Computed values

With r²SCAN+rVV10 shifted to the HSE06 gap, we obtain for C7H3N2NaO6 in P3121 an onset of direct absorption at 1 per μm of 3.77 eV, a calculated onset above band gap of 0.20 eV, an onset of direct absorption at 10 per μm of 4.41 eV, a direct absorption at 589 nm of 0.00 per μm and an efficiency of an ideal solar cell 0.5 μm thick by direct absorption of 0.5 %. Calculations on Mn$_2$CaAsN in Cmcm with r2SCAN yield a bulk modulus of 74 GPa. With r2SCAN, we obtain for the nickel gold selenide Ni$_2$AuSe$_4$ in P-1 a bulk modulus of 32 GPa. Calculations on MgAl2TiO6 in P-3m1 (on the lattice of MgAl2ZrO6) with HSEsol yield a calculated smallest direct gap of 1.396 eV. With r2SCAN, we obtain for the PdGe/6H-SiC(000-1) metal-semiconductor junction an interface energy of 1.65 J/m². Calculations on WTiS2Se2 in P3m1 (on the lattice of WZrS2Se2) with rev-vdW-DF2 yield a calculated band gap of 0.0 eV. With r²SCAN+rVV10 with HSE06 band edges, we obtain for a LaCu$_2$(10-10)/Zn$_2$SnO$_4$(010) [spinel (110)] stack (remark: this method failed a lab check: a barrier's change between two metals on one substrate) an electron barrier of -0.180 eV and a hole barrier of 3.00 eV. With HSE06, we obtain for the strontium silver oxide SrAg$_2$O$_4$ in I4$_1$/a a calculated least direct gap of 2.58 eV and a calculated band gap with spin-orbit coupling of 2.47 eV. Calculations on L10 MnPd in P4/mmm with r2SCAN yield a thermal pressure at 300 K (a) of 5.3 MPa/K, a thermal pressure at 300 K (b) of 5.3 MPa/K and a thermal pressure at 300 K (c) of 4.9 MPa/K. Calculations on NdScO$_3$(001) deposited on CuInS$_2$(110), lattice match 2 with r²SCAN+rVV10 yield a work of separation of 1.12 J/m², a shortest distance across of 2.13 Å and an interface dipole of -0.493 eV. Calculations on Cu2CdSiTe4 in I-42m with B3LYP yield a calculated band gap of 1.4 eV. With HSEsol, we obtain for Cd31SnSe24S8 in Cm a calculated band gap with spin-orbit coupling of 0.95 eV.